Simulation summary

face-centered cubic Al
functional: DFT (PBE)
unit cell volume: 65.95 Å³
number of atoms in the cell: 4

rhombohedral MgO (R3m)
functional: PET-OMAD-S (machine-learned potential)
volume of the unit cell (hexagonal axes): 215.4 Å³
number of formula units Z: 9
volume per atom: 11.97 Å³

trigonal AlGaNP (P3m1)
functional: SevenNet-l3i5 (machine-learned potential)
conventional cell volume: 123.9 Å³
number of atoms in the cell: 8

hexagonal Cd₃S₂Te (P6₃mc)
functional: SevenNet-0 (machine-learned potential)
conventional cell volume (Z = 2): 352.3 Å³